RbTaOI4 (C2) | r2SCAN+D3(BJ) | mean electron mass 1.38 m_e
triclinic C26H28O4 (P-1) | r2SCAN+rVV10 | electron density of states mass 10 m_e | effective density of conduction states at 300 K 8e+20 per cm³ | distance to the next conduction band 0.01 eV | hole mass 3.9 m_e | hole density of states mass 6.4 m_e | effective density of valence states at 300 K 4e+20 per cm³
Fr2S2 (Immm) | r2SCAN+rVV10 | mean Bader charge (Fr) 0.80 e | mean Bader charge (S) -0.80 e
SrGa4O7 (Pmn21) | DFT-r2SCAN | energy of formation -2.24 eV/atom
SrRuSbO6 (P312) | DFT-r2SCAN | nearest neighbours (Ru–O) 1.96 Å | nearest neighbours (Sb–O) 1.99 Å | nearest neighbours (Sr–O) 2.54 Å
Bi2OSe2 (C2/m) | SevenNet-0+D3(BJ) (machine-learned potential) | volume 23.5 Å³/atom
Fe3Co2Ni (P2/m) | DFT-HSE06 (remark: doubtful: the cell isn't fully relaxed) | computed band gap 0.00 eV
tetragonal MgBeSi2P4 (I-4), Tb-on-Mg substitution (Tb_Mg), in the growth that favours it most | r2SCAN with HSE06 band edges | formation energy with Fermi level at valence band top (charge +1) 0.94 eV | formation energy with Fermi level at valence band top (charge 0) 2.86 eV | formation energy with Fermi level at valence band top (charge -1) 5.12 eV
trigonal Li24BeZn7P4 (0001) (P3m1) | DFT-r2SCAN | adsorption energy of whole N2 in r2SCAN -1.42 eV
orthorhombic Ca2AlCrO5 (Ima2) | DFT-r2SCAN | energy of formation -3.07 eV/atom
orthorhombic PbSi4C (Imm2) | DFT-r2SCAN | density of states within about 0.2 eV of the Fermi level 0.253 states/eV per atom
CaSn3 (Pm-3m) | DFT-r2SCAN | states at the Fermi level 0.24 per eV per atom